compound & space group & functional & bulk modulus (K) [GPa] & modulus of rigidity (G) [GPa] & Young's modulus E [GPa] \\
\hline
cubic PaZrTc2 & Fm-3m & r2SCAN meta-GGA & 170 & 40 & 111 \\